Q: What does HSE06 give for LiGdAg15Al7B8O32 (P1, #1)?
A: The calculated band gap is 2.3 eV.

Q: What does HSE06 give for Th(SO4)(TeO3) (P2_1/c, #14)?
A: The calculated minimum vertical gap between the valence and conduction bands is 5.90 eV, the calculated fundamental gap including spin–orbit effects is 5.82 eV and the calculated direct gap E_g,dir with spin-orbit coupling included is 5.82 eV.

Task: estimate the r2SCAN+rVV10 result for SrCu2F8 (C2/m, #12).
Answer: principal component of the electric field gradient at the strontium site 7.77 ×10²¹ V/m², Sr quadrupolar asymmetry parameter η_Q 0.33, absolute value of eQV_zz/h at the strontium nucleus 57.3 MHz, Sr NQR frequency ν_NQR (highest line) 9.47 MHz, principal component of the electric field gradient at the copper site -26.6 ×10²¹ V/m² and Cu quadrupolar asymmetry parameter η_Q 0.01

Task: estimate the r2SCAN+rVV10 result for SnAsN (P2_1/c, #14).
Answer: N(E_F) including spin-orbit coupling 0.17 per eV per atom

Q: What does r²SCAN give for orthorhombic copper germanium selenide (Imm2, #44)?
A: The N(E_F) is 0.12 per eV per atom.

Task: estimate the r²SCAN result for the (010) Sc2Cr4Si5 surface (Ibam, #72) (Si termination above Cr).
Answer: μ_loc (topmost Cr atoms) 2.55 μB

Task: estimate the r2SCAN+rVV10 result for Cu3AlTe4 (I-42m, #121).
Answer: incompressibility 62 GPa

Task: estimate the r²SCAN result for La4Pd5Cu2 (P2/m, #10).
Answer: imaginary part of the interband dielectric function at 0.5 eV 61, imaginary part of the interband dielectric function at 0.75 eV 40, imaginary part of the interband dielectric function at 1 eV 28, imaginary part of the interband dielectric function at 1.25 eV 20, imaginary part of the interband dielectric function at 1.5 eV 16 and imaginary part of the interband dielectric function at 2 eV 14

Q: What does r²SCAN give for SrFeZr2N4 (Cmcm)?
A: The principal component of the electric field gradient at the zirconium site is -2.28 ×10²¹ V/m², the Zr quadrupolar asymmetry parameter η_Q is 0.96, the absolute value of eQV_zz/h at the zirconium nucleus is 9.70 MHz and the Zr NQR frequency ν_NQR (highest line) is 2.58 MHz.

Task: estimate the r2SCAN+U result for Ni3(PO4)2 (P-1).
Answer: ΔE_hull 52 meV atom⁻¹ and calculated density 4.28 g/cm^3

Task: estimate the HSE06 result for Ga3Al2AsSb4 (Imm2, #44).
Answer: formation enthalpy -0.3 eV/atom

Q: What does r²SCAN give for CaYAuSn (F-43m, #216)?
A: The nearest-neighbour bond length d(Ca–Au) is 3.21 Å, the nearest-neighbour bond length d(Ca–Sn) is 3.21 Å and the nearest-neighbour bond length d(Y–Au) is 3.21 Å.

Task: estimate the r²SCAN result for WB2 (tungsten diboride) (R-3m, #166).
Answer: formation enthalpy -0.3 eV/atom

Task: estimate the r²SCAN result for Au2GaSn (Pmmn, #59).
Answer: N(E_F) 0.29 per eV per atom

Task: estimate the r²SCAN result for YPtAl3 (P21/m).
Answer: mean Y Bader volume 17.0 Å^3, mean Pt Bader volume 35.6 Å^3 and mean Al Bader volume 13.7 Å^3

Task: estimate the r²SCAN result for H migration by the interstitial mechanism in In2O3 (Ia-3) (bixbyite, charge +1).
Answer: barrier to long-range migration in three dimensions 0.81 eV

Q: What does r²SCAN give for Mg2AlBiO6 (R3, #146) (biaxial ε_∥ = +1.6%, (0001) plane) (remark: doubtful)?
A: The harmonic mean of the directional hole effective masses is 2.159 m_e.

Q: What does PBEsol give for LaTaN2O (Pmc2_1, #26) (remark: without LO-TO splitting)?
A: The highest-frequency Γ mode without LO–TO splitting is 910 cm-1.

Q: What does r2SCAN with HSE06 band edges give for Ga on the Y site in YGG (yttrium gallium garnet) (at the chemical potential limit most favorable to the defect) (remark: further charges may be stable)?
A: The defect formation energy at mid-gap is 1.82 eV.

Q: What does HSE06 give for diffusion of interstitial Sn in zircon-type ZrSiO4 (I4_1/amd, #141) (net charge 0)?
A: The energy barrier for migration along [0 0 1] is 0.58 eV.

Task: estimate the HSE06 + spin-orbit coupling result for holes in Sc2Se2S (C2/m, #12).
Answer: maximum PF/τ at 900 K with a Seebeck coefficient of at least 100 μV/K in magnitude 27 ×10¹⁰ W/(m K² s)

Task: estimate the r²SCAN result for La2MgPd3Sn4 (P-4m2).
Answer: ρλ along the worst axis 31.5 ×10⁻¹⁶ Ω m²

Q: What does r2SCAN+rVV10 give for the (041) SrCaF4 surface (Cmc2_1, #36)?
A: The specific surface energy is 0.5 J m⁻².

Q: What does HSE06 give for a substitutional Li impurity at the Ag site (next to 12 Ag) in ZrAg5 (C2/m, #12) (1 out of 30)?
A: The substitution energy is -0.6 eV.